DFT results

When monoclinic Be₃GePN₅ (P2₁, No. 4) is calculated with evGW0 from r²SCAN, the evGW0 direct band gap is 7.30 eV.

When tetragonal Zr₄SrO₉ (P4/n, No. 85) is calculated with HSE, the calculated lowest direct bandgap is 5.33 eV, the calculated energy gap including spin-orbit interaction is 5.18 eV, the density ρ is 5.69 g/cm3 and the E_hull (compound itself excluded from the hull) is 105 meV atom⁻¹.

When hexagonal AuLa₃SiSe₇ (P6₃, No. 173) is calculated with HSE, the calculated electronic band gap is 2.21 eV.

When rhombohedral CrFe₃Zn₂O₈ (R-3m, No. 166) is calculated with r²SCAN+U, the density ρ is 5.33 g/cm3 and the E_hull (compound itself excluded from the hull) is 0 meV atom⁻¹.